First-principles data

Formula, Space group, Theory, Result
LiNbF₆, "R3̄, No. 148", r²SCAN, C15 0.1 GPa
Cs₃AuCl₂, "Immm, No. 71", r2SCAN+rVV10, C44 2.4 GPa; C55 16.7 GPa; C66 2.3 GPa
Na2MnU2(C2O4)6·4H2O, P-1, r2SCAN+U, C44 14.9 GPa; C55 12.0 GPa; C66 12.7 GPa; C14 0.9 GPa; C15 -2.8 GPa; C16 -3.5 GPa
CaCu₃Fe₂Sb₂O₁₂, "Pn3̄, No. 201", r2SCAN+U, C11 356 GPa; C12 127 GPa; C44 95.2 GPa
monoclinic Ag₂Mo₂O₇, "P2₁/c, No. 14", r²SCAN, C11 124 GPa; C12 59.8 GPa; C13 49.0 GPa; C22 89.7 GPa; C23 52.6 GPa; C33 77.2 GPa
Pd₂As, "P6̄2m, No. 189", r²SCAN, C11 182 GPa; C12 163 GPa; C13 135 GPa; C33 162 GPa; C44 19.0 GPa
V2WGe6, C222, r²SCAN, C44 116 GPa; C55 121 GPa; C66 113 GPa
Ba₃MgMo₂O₉, "C2, No. 5", r2SCAN+U and HSE06, C46 -6.6 GPa
Ba₂MgP₂, "Cmc2₁, No. 36", r2SCAN+rVV10, C11 85.2 GPa; C12 23.1 GPa; C13 26.7 GPa; C22 64.6 GPa; C23 32.4 GPa; C33 64.5 GPa
monoclinic ZrO₂, "P2₁/c, No. 14", r²SCAN, C44 86.1 GPa; C55 88.7 GPa; C66 129 GPa; C15 47.5 GPa; C25 -6.0 GPa; C35 9.0 GPa
YScGe2O7, C2, r²SCAN, C46 29.4 GPa
C₄H₁₈CaCl₂O₈, "C2/c, No. 15", r2SCAN+rVV10, C46 -4.9 GPa
shannonite (Pb₂O(CO₃)), -, r²SCAN, C44 14.4 GPa; C55 18.7 GPa; C66 13.8 GPa
Ti₅Ga, "P6̄2m, No. 189", r²SCAN, C11 207 GPa; C12 74.7 GPa; C13 79.3 GPa; C33 218 GPa; C44 67.7 GPa
KAlAs2O7, P-1, r²SCAN, C45 -4.6 GPa; C46 -2.1 GPa; C56 -0.1 GPa
CaPdAuGa₂, "P4/nmm, No. 129", r²SCAN, C11 106 GPa; C12 66.3 GPa; C13 84.1 GPa; C33 136 GPa; C44 38.2 GPa; C66 27.5 GPa
Sb₂O₃, "C2/m, No. 12", r2SCAN+rVV10, C11 39.3 GPa; C12 -0.9 GPa; C13 6.1 GPa; C22 176 GPa; C23 17.5 GPa; C33 50.4 GPa
MgCd₂ZnTe₄, "I4̄, No. 82", r2SCAN+rVV10, C16 -0.1 GPa
Ru₆Al₅Si, "Cmmm, No. 65", r²SCAN, C11 404 GPa; C12 135 GPa; C13 160 GPa; C22 404 GPa; C23 157 GPa; C33 378 GPa
Zr₆C₅, "C2/c, No. 15", r²SCAN, C11 385 GPa; C12 89.3 GPa; C13 97.0 GPa; C22 379 GPa; C23 97.8 GPa; C33 393 GPa
Fe₂SeS₃, "Pm, No. 6", r²SCAN, C44 97.1 GPa; C55 134 GPa; C66 136 GPa; C15 4.9 GPa; C25 -0.9 GPa; C35 -6.2 GPa
C₈H₁₀Cl₂O₂Ru, "P1̄, No. 2", r2SCAN+rVV10, C24 -0.6 GPa; C25 -0.6 GPa; C26 2.3 GPa; C34 -2.8 GPa; C35 -1.3 GPa; C36 1.9 GPa
BiPdO₃, "P2₁/m, No. 11", r²SCAN, C46 -9.5 GPa
GeTeSe, "P1, No. 1", r2SCAN+rVV10, C11 91.7 GPa; C12 12.5 GPa; C13 9.1 GPa; C22 68.9 GPa; C23 6.4 GPa; C33 19.7 GPa